compound & symmetry & method & result \\
\hline
CaNaSbCl$_6$ & P312, no. 149 & BLYP & cell volume V (Z = 1) 263.8 Å³ \\
HgRb$_{2}$SnTe$_{4}$ & I$\bar{4}$2m, no. 121 & HSE06 & volume of the conventional unit cell (Z = 2) 605.4 Å³ \\
C$_{32}$H$_{30}$N$_{10}$O$_4$S$_2$ & P-1, no. 2 & r2SCAN+rVV10 & unit cell volume (Z = 1) 746.5 Å³; volume per atom 9.570 Å³ \\
SbSeI & Pnma & optB86b-vdW & unit cell volume 380.3 Å³; number of atoms in the cell 12; volume per atom 31.69 Å³ \\
lanthanum copper tin sulfide LaCuSnS$_3$ & Ama2, no. 40 & PET-OMat-S (machine-learned potential) & cell volume 586.9 Å³; number of formula units Z 4 \\
cesium rubidium indium bromide CsRb$_2$InBr$_4$ & P2/m, no. 10 & SCAN+rVV10 & conventional cell volume 325.3 Å³; number of formula units Z 1; volume per atom 40.66 Å³ \\
sodium thallium gallium iodide NaTlGaI$_3$ & P2$_1$/m, no. 11 & r2SCAN+rVV10 & cell volume V 435.4 Å³; number of formula units Z 2 \\
magnesium gallium selenide & P-42m, no. 111 & LDA & cell volume V (7 atoms) 169.2 Å³ \\
calcium titanium nitride CaTiN$_2$ & Pmmn, no. 59 & r2SCAN & volume of the unit cell (8 atoms) 106.8 Å³ \\
wolframite InTaO4 & P2/c & BLYP & volume of the unit cell (Z = 2) 154.1 Å³ \\
AgAl intermetallic & R-3m, no. 166 & PET-OMAD-S (machine-learned potential) & volume of the unit cell (hexagonal axes) 96.69 Å³; number of atoms in the cell 6 \\
cubic BAs & F-43m & GFN1-xTB (tight binding) & unit cell volume (8 atoms) 104.5 Å³; volume per atom 13.06 Å³ \\